First-principles data

Q: What does r²SCAN give for Au2CdGeTe4 [I-42m]?
A: The volume of the conventional unit cell (16 atoms) is 506.2 Å³.

Q: What does r²SCAN+U give for FeIn3Ti2O10 [P21]?
A: The volume of the unit cell (32 atoms) is 365.8 Å³ and the volume per atom is 11.43 Å³.

Task: estimate the AM05 result for RbLiRhF6 [P312].
Answer: volume of the unit cell 152.5 Å³ and number of atoms in the cell 9

Task: estimate the r²SCAN+D4 result for baddeleyite-type niobium(V) oxynitride.
Answer: unit cell volume 127.7 Å³ and number of atoms in the cell 12

Q: What does r²SCAN+SOC give for Ta3Au2 [I4/mmm]?
A: The cell volume is 174.9 Å³, the number of atoms in the cell is 10 and the volume per atom is 17.49 Å³.

Q: What does r²SCAN give for TiRu6P4 [P-6m2]?
A: The unit cell volume (Z = 1) is 147.9 Å³ and the volume per atom is 13.44 Å³.

Task: estimate the GFN1-xTB (tight binding) result for omega-phase titanium.
Answer: cell volume 54.79 Å³ and number of atoms in the cell 3

Task: estimate the GGA-PBEsol result for LaRh2Si2 [I4/mmm].
Answer: volume of the unit cell (Z = 2) 172.4 Å³ and volume per atom 17.24 Å³

Task: estimate the MACE-MPA-0 (machine-learned potential) result for Ni2AuSn [Cmcm].
Answer: unit cell volume (Z = 4) 237.4 Å³

Q: What does r²SCAN+rVV10 give for MnGa [Cmcm]?
A: The unit cell volume is 115.1 Å³, the number of formula units Z is 4 and the volume per atom is 14.39 Å³.

Q: What does B3LYP give for Sr4Te3 [R-3m]?
A: The unit cell volume (hexagonal axes, Z = 3) is 898.6 Å³ and the volume per atom is 42.79 Å³.

Task: estimate the MACE-MPA-0 (machine-learned potential) result for Pb3ZrTi2O9 [P4/mmm].
Answer: cell volume V (Z = 1) 200.9 Å³

Task: estimate the BLYP result for ZrTiNi [P4/nmm].
Answer: cell volume V 103.7 Å³, number of atoms in the cell 6 and volume per atom 17.28 Å³

Q: What does GGA-PBEsol give for AcCoNi4 [Cmmm]?
A: The volume of the unit cell is 171.6 Å³ and the number of formula units Z is 2.

Task: estimate the r²SCAN result for Cu5Au6In [P2/m].
Answer: unit cell volume (12 atoms) 184.0 Å³

Q: What does r²SCANh give for LaSc15Mo8O48 [Fmm2]?
A: The unit cell volume is 3398 Å³ and the number of formula units Z is 4.

Task: estimate the r²SCAN result for melilite-type Na2LiBe2F7.
Answer: volume of the conventional unit cell 271.9 Å³ and number of atoms in the cell 24

Q: What does r²SCAN+D4+SOC give for Mg2CuAlSe4 [I-42m]?
A: The volume of the conventional unit cell (Z = 2) is 378.1 Å³ and the volume per atom is 23.63 Å³.

Task: estimate the PET-MAD-S 1.6 (machine-learned potential) result for MgZnO2 [Cm].
Answer: cell volume 283.2 Å³ and number of formula units Z 6

Task: estimate the r²SCAN result for sinhalite (MgAlBO4).
Answer: unit cell volume (28 atoms) 241.4 Å³

Task: estimate the r²SCAN+U result for MnB2O4 [Ama2].
Answer: volume of the conventional unit cell 236.6 Å³ and number of atoms in the cell 28

Task: estimate the r²SCAN+rVV10 result for NdSn2Sb2 [P4/nmm].
Answer: unit cell volume (10 atoms) 285.9 Å³ and volume per atom 28.59 Å³

Task: estimate the MACE-MPA-0 (machine-learned potential) result for HfZr3S8 [R-3m].
Answer: cell volume V (hexagonal axes) 664.4 Å³ and number of formula units Z 3

Task: estimate the r²SCAN result for MgCd2ZnSb4 [P21].
Answer: unit cell volume (16 atoms) 446.7 Å³

Q: What does GGA-PBE give for K5LiF6 [P-3m1]?
A: The cell volume V (12 atoms) is 214.5 Å³.

Task: estimate the MACE-MPA-0 (machine-learned potential) result for Fe5PtNi4 [Pmmm].
Answer: volume of the conventional unit cell 120.0 Å³ and number of atoms in the cell 10

Q: What does r²SCAN give for La2BeB7 [Pmc21]?
A: The conventional cell volume (20 atoms) is 239.2 Å³ and the volume per atom is 11.96 Å³.

Task: estimate the PET-OMat-S+D3(BJ) (machine-learned potential) result for hafnium(IV) bromide [P-43m].
Answer: cell volume V 186.9 Å³ and number of atoms in the cell 5

Task: estimate the GGA-PBEsol result for Ru2WGa [Fm-3m].
Answer: volume of the unit cell 224.6 Å³ and number of formula units Z 4

Task: estimate the BEEF-vdW result for FeB-type YNi.
Answer: volume of the unit cell (8 atoms) 163.7 Å³

Q: What does optB88-vdW give for Ga4Se3S [P3m1]?
A: The unit-cell volume is 201.1 Å³ and the number of formula units Z is 1.

Q: What does GFN1-xTB (tight binding) give for Al4NP2As [R3m]?
A: The volume of the conventional unit cell (hexagonal axes, Z = 3) is 463.3 Å³ and the volume per atom is 19.30 Å³.